[HSE06] LuNbO4 (P2/c), F on O's site, site 4g at 0.25 0.07 0.59 (remark: further charges may be stable): transition level above valence band (+1/0) = 3.88 eV, transition level below conduction band (+1/0) = 1.09 eV
[HSE06] Ag2In2Te3S (C2), nitrogen atom occupying a sulfur lattice site (N_S): transition level above valence band (0/-1) = 0.04 eV, transition level below conduction band (0/-1) = 1.02 eV
[r2SCAN with HSE06 band edges] BaGa2Ge2O8 (P21/c), K on Ba's site (remark: further charges may be stable): transition level above valence band (0/-1) = 1.61 eV, transition level below conduction band (0/-1) = 3.71 eV
[r2SCAN with HSE06 band edges] ilmenite-type zinc metagermanate, germanium monovacancy (V_Ge): transition level above valence band (-3/-4) = 3.08 eV, transition level below conduction band (-3/-4) = 1.33 eV
[HSE06] GeSiSe3 (C2/m), fluorine atom occupying a selenium lattice site (F_Se), site 4i at 0.31 0 0.12: transition level above valence band (+1/0) = 0.76 eV, transition level below conduction band (+1/0) = 0.78 eV, transition level above valence band (0/-1) = 0.79 eV, transition level below conduction band (0/-1) = 0.75 eV
[r2SCAN+rVV10 with HSE06 band edges] Nb2PS10 (P21212), N on S's site, site 4c at 0.06 0.62 0.4: transition level above valence band (0/-1) = 1.04 eV, transition level below conduction band (0/-1) = 1.32 eV
[r2SCAN with HSE06 band edges] Cu2MgSiSe2S2 (Fmm2), copper monovacancy (V_Cu): transition level above valence band (0/-1) = 0.14 eV, transition level below conduction band (0/-1) = 2.27 eV
[HSE06] barium magnesium carbonate (BaMg(CO3)2) (R-3), interstitial oxygen (O_i) (remark: further charges may be stable): transition level above valence band (0/-2) = 2.67 eV, transition level below conduction band (0/-2) = 3.59 eV